First-principles data

| Crystal | Symmetry | System | expt. | Functional | Remark | Result |
|---|---|---|---|---|---|---|
| Sr₆MgSi₂ | Immm | - | - | r²SCAN | - | volume 38 Å³ per atom |
| Ce₃Pd₂₀Si₆ | Fm3̄m | - | - | r²SCAN | - | nearest neighbours (Pd–Si) 2.43 Å; nearest neighbours (Ce–Pd) 2.88 Å |
| C₁₄H₁₁N₂O₁₁Tb | P1̄ | - | - | r2SCAN+rVV10 | - | electron mass (at 21° from the normal to the ab plane) 3.2 m_e; electron mass (at 26° from b) 7.4 m_e; electron mass (at 15° from the normal to the bc plane) 13 m_e |
| ordered Ag₂Te₀.₅Se₂.₅ | P1 | - | - | r²SCAN | - | electronic permittivity by r2SCAN 10.17 |
| Rb₂Li₁₄Hf₃O₁₄ | Immm | - | - | r²SCAN | - | mean Bader charge (Rb) 0.82 e; mean Bader charge (Li) 0.88 e; mean Bader charge (Hf) 2.63 e; mean Bader charge (O) -1.56 e |
| V₁₂CoAl₃ | Pmmm | - | - | r²SCAN | - | states at the Fermi level 1.15 per eV per atom |
| P4₂/nmc ZrO₂(001) on I4̄2m Cu₂HgSiTe₄(110) | - | - | - | r2SCAN+rVV10 | - | work of separation 0.405 J/m²; shortest distance across 1.91 Å; interface dipole 0.164 eV |
| HfSc2B6 | P6/mmm | - | - | HSE | - | density of states within about 0.2 eV of the Fermi level 0.176 states/eV per atom; shear modulus (Hill average) 231.9 GPa; Young's modulus (Hill average) 515.2 GPa; elastic constant C11 565.6 GPa; elastic constant C12 52.70 GPa; elastic constant C13 81.86 GPa |
| HfNb3O6 | R-3 | electrons | - | r2SCAN + SOC | The undoped crystal's own electrons and holes change the coefficient by 10 μV/K or more up to 10¹⁸ per cm³ at 900 K, and the second set's often at heavier doping and lower temperature too. Those values hang on the gap, and on giving electrons and holes the same relaxation time. r2SCAN usually makes a gap too narrow. HSE06 gives these bands a gap of 2.00 eV; The electrons are so heavy that they may hop rather than move in bands, which the calculation assumes | highest power factor over relaxation time (300 K) 11 ×10¹⁰ W/(m K² s); highest power factor over relaxation time (600 K) 9.6 ×10¹⁰ W/(m K² s); highest power factor over relaxation time (900 K) 7.7 ×10¹⁰ W/(m K² s) |
| amorphous Fe45Co28Al15Zr12 | - | - | - | r²SCAN | a learned potential made the glass | density 7.11 g/cm³ |
| amorphous Si₀.₈₁Na₀.₁₁B₀.₀₈O₁.₇₉₅ | - | - | - | r²SCAN | a learned potential made the glass | static dielectric constant 4.387 |
| Rb₂Na₂GeS₄ | C2/c | - | - | r2SCAN+rVV10 | - | field gradient Vzz (Ge) -1.93 ×10²¹ V/m²; field gradient's asymmetry (Ge) 0.63; quadrupole coupling size (Ge) 9.14 MHz; highest NQR line (Ge) 1.47 MHz |
| CsCuBr₃ | C222₁ | - | - | r2SCAN+rVV10 | - | gap slope with pressure -141 meV/GPa; calculated gap slope with log volume 2.54 eV; calculated least direct gap slope with log volume 2.17 eV; log moment slope with log volume 0.36; hydrostatic bulk modulus 18.0 GPa |
| Ca4Co3Ir3Pb2 | R-3m | - | - | LDA | - | magnetic moment 0.3 μB per atom |
| Li₃CrV₄O₈ | C2/m | - | - | r2SCAN+U | - | magnetisation 0.24 T |
| BaAuSn₃ | I4mm | - | - | r²SCAN | metallic, and in good metals electrons carry most of the heat | electronic thermal conductivity by Wiedemann Franz at 300 K 37 W/(m K); bulk over shear modulus 2.44; longitudinal sound speed 3.29 km/s; transverse sound speed 1.69 km/s; mean sound speed 1.90 km/s; Debye temperature 184 K; minimum lattice thermal conductivity 0.40 W/(m K) |
| Mg3Nb2O8 | Cmce | (001) surface, ending in half a plane of Mg2O2 over O, Nb, MgO4, Nb, O and Mg2O2, from the bulk band edges | - | HSE | - | surface electron affinity 1.4 eV |
| CdTiRuIr | Imm2 | - | - | HSE | - | calculated band gap 0.0 eV |
| BeCu/4H-SiC(0001̄) | - | - | - | r²SCAN | - | interface energy 2.02 J/m² |
| HfSe | P6₃/mmc | - | - | r²SCAN | - | formation energy -1.2 eV per atom |
| P6₃mc ZnO(112̄0) on Pca2₁ HfO₂(210), coincidence cell 3 | - | - | the interface of ZnO with HfO2: conduction band offset = 2.29 eV (HfO2's edge is the higher) | r2SCAN+rVV10 with HSE06 band edges | - | valence offset (film less substrate) 0.239 eV; conduction offset (film less substrate) -3.28 eV |
| K3Ta3O6(BO3)2 | P-62m | - | - | r²SCAN | - | rms displacement at 298 K (K, c) 0.109 Å; rms displacement at 298 K (K, perpendicular to c) 0.123 Å; rms displacement at 298 K (Ta, c) 0.061 Å; rms displacement at 298 K (Ta, perpendicular to c) 0.057 Å; rms displacement at 298 K (B, c) 0.093 Å; rms displacement at 298 K (B, perpendicular to c) 0.062 Å |
| Ba2AgAu3 | Fmmm | - | - | r²SCAN | - | shear modulus 18.3 GPa; Young's modulus 48.7 GPa; Poisson ratio 0.33; density 9.42 g/cm³; hydrostatic bulk modulus 43.7 GPa; universal anisotropy index 0.44 |
| Hf₂ZrNiIr₂Al₃ | Amm2 | - | - | r²SCAN | - | elastic constant (C11) 195 GPa; elastic constant (C12) 155 GPa; elastic constant (C13) 158 GPa; elastic constant (C22) 266 GPa; elastic constant (C23) 102 GPa; elastic constant (C33) 264 GPa |